Simulation summary

- RuTc(PO4)3 in R-3: DFT-r2SCAN unit cell volume (hexagonal axes) 1330 Å³, number of formula units Z 6, volume per atom 13.04 Å³
- rhombohedral BiAlO3 in R3c: DFT-PBEsol unit cell volume (hexagonal axes) 330.0 Å³, number of formula units Z 6, volume per atom 11.00 Å³
- Ca3AsFBr2 in P4/mmm: DFT-r2SCAN unit cell volume 191.6 Å³, number of formula units Z 1
- SnNb3C2Ge2 in P3m1: DFT-PBE (remark: doubtful) unit cell volume 143.4 Å³, number of atoms in the cell 8
- intermetallic Al2Pb in I4/mmm: PET-OMAD-S (machine-learned potential) (remark: doubtful: it relaxed to a cell whose proportions differ from the given one's by over 8%) unit cell volume (6 atoms) 130.3 Å³, volume per atom 21.71 Å³
- LaAlH6 (lanthanum aluminum hydride) in R-3m: DFT-r2SCAN unit cell volume (hexagonal axes, 24 atoms) 227.8 Å³
- intermetallic Os5Pd2 in R-3m: DFT-r2SCAN unit cell volume (hexagonal axes, Z = 3) 300.1 Å³
- GdCd4O(BO3)3 in Cm: r2SCAN0 unit cell volume (Z = 2) 427.0 Å³, volume per atom 11.86 Å³
- ordered Sn0.5Si0.5HfO4 in Imm2: DFT-PBEsol unit cell volume (24 atoms) 268.0 Å³
- Ga2Te5 (gallium telluride) in Cc: r2SCAN+rVV10 unit cell volume 906.1 Å³, number of atoms in the cell 28
- ordered InP0.5As0.25Sb0.25 in P3m1: DFT-PBEsol unit cell volume 226.2 Å³, number of atoms in the cell 8, volume per atom 28.27 Å³
- Pb2HfTiO6 (lead hafnium titanium oxide) in R3m: DFT-HSE06 unit cell volume (hexagonal axes) 399.3 Å³, number of formula units Z 3
- Ca2NH in P-3m1: DFT-PBEsol unit cell volume 62.98 Å³, number of atoms in the cell 4, volume per atom 15.74 Å³
- Hf2Ir3CuSi4 (hafnium iridium copper silicide) in P-4m2: OFR2 unit cell volume 151.5 Å³, number of atoms in the cell 10
- ordered Zn0.75Cd0.25S in Amm2: DFT-PBEsol unit cell volume (16 atoms) 345.3 Å³
- KNbS2 (potassium niobium sulfide) in P6_3/mmc: HSEsol unit cell volume 154.0 Å³, number of atoms in the cell 8
- Li2VSe2 (lithium vanadium selenide) in P-4m2: MACE-MPA-0 (machine-learned potential) unit cell volume 106.9 Å³, number of atoms in the cell 5, volume per atom 21.37 Å³
- ordered Si2Se2.5S0.5 in C2/m: DFT-r2SCAN unit cell volume (20 atoms) 411.1 Å³
- intermetallic Cu3Co5 in Pmm2: DFT-PBE unit cell volume 90.36 Å³, number of formula units Z 1
- Cd2HgSSe2 in I-4m2: DFT-HSE06 unit cell volume (Z = 2) 336.2 Å³
- K2HfS3 (potassium hafnium sulfide) in C2/m: DFT-r2SCAN unit cell volume 602.2 Å³, number of atoms in the cell 24
- Ge-III: DFT (LDA) unit cell volume 243.1 Å³, number of atoms in the cell 12, volume per atom 20.26 Å³
- Cs4IBr3 in Im-3m: PET-OMAD-S (machine-learned potential) unit cell volume 642.8 Å³, number of formula units Z 2
- Hf3ZrAl8 in P3m1: DFT-r2SCAN unit cell volume (12 atoms) 206.5 Å³, volume per atom 17.21 Å³
- Li2SrAuSb (lithium strontium gold antimonide) in I4mm: DFT-r2SCAN unit cell volume (Z = 2) 241.1 Å³
- intermetallic WRu2Zn in P4/mmm: DFT-PBEsol unit cell volume (4 atoms) 55.67 Å³
- La3ThPt3 in R-3c: DFT-r2SCAN unit cell volume (hexagonal axes) 1158 Å³, number of formula units Z 6
- Zr8N5 (zirconium nitride) in C2/m: DFT-r2SCAN unit cell volume (Z = 2) 387.1 Å³, volume per atom 14.89 Å³
- GeGaSbSe in P3m1: PET-OMat-S+D3(BJ) (machine-learned potential) unit cell volume (Z = 1) 106.0 Å³
- MgHgSn2O6 in R3: DFT-r2SCAN unit cell volume (hexagonal axes) 369.4 Å³, number of atoms in the cell 30
- intermetallic ScCo4Sn in F-43m: DFT-r2SCAN unit cell volume 333.1 Å³, number of atoms in the cell 24
- intermetallic Mg4PdIn in I422: DFT-HSE06 unit cell volume 253.3 Å³, number of formula units Z 2